compound	symmetry	theory	result
cubic CaTl3	Pm-3m	r2SCAN meta-GGA	unit-cell volume 112.2 Å³; number of atoms in the cell 4
trigonal SbB5N6	P3m1	MACE-MPA-0 (machine-learned potential)	conventional cell volume 88.12 Å³; number of atoms in the cell 12
rhombohedral La2PdZnO6	R-3	MACE-MPA-0+D3(BJ) (machine-learned potential)	unit cell volume (hexagonal axes, Z = 3) 374.2 Å³; volume per atom 12.47 Å³
AlSiSe	R-3m	r²SCAN+rVV10	conventional cell volume (hexagonal axes) 421.2 Å³; number of atoms in the cell 18
orthorhombic La2SnS5	Pbam	r²SCAN+rVV10	unit cell volume (16 atoms) 359.5 Å³; volume per atom 22.47 Å³
monoclinic TiRh2Al5	P2/m	rMS-RPBEl	unit-cell volume 118.8 Å³; number of atoms in the cell 8
tetragonal ScZrCoZn	P4mm	r2SCAN meta-GGA	cell volume V (4 atoms) 69.35 Å³
D022 niobium trialuminide	I4/mmm	GGA-PBEsol	unit cell volume 125.5 Å³; number of formula units Z 2